First-principles data

1. tetragonal CuInTi2 (space group I4/mmm): DFT-r2SCAN total spin moment 0.00 μB/formula unit
2. triclinic Cs8Mg3Hg(SeO4)8·24H2O (space group P-1): DFT-r2SCAN magnetic moment 0.00 μB/formula unit
3. Mg5SiAs2 (space group R-3m): DFT-r2SCAN net moment 0.00 μB per formula unit
4. tetragonal FeMn3Pd2 (space group P4/mmm): DFT (LDA) (remark: another spin order may be lower) net moment per formula unit 10.89 μB